Calculated properties

r2SCAN predicts that CrV3S6 (P1) has an energy above hull of 37 meV/atom, a cohesive energy of 4.67 eV/atom, a states at Fermi level of 0.20 per eV per atom, an unenhanced Sommerfeld coefficient of 4.8 mJ/(mol K²) and a density of 3.83 g/cm³.
PBEsol+DMFT gives Fe$_{6}$MnPdB$_{4}$ (#38) an electronic heat capacity coefficient γ of 161.8 mJ/(mol K²).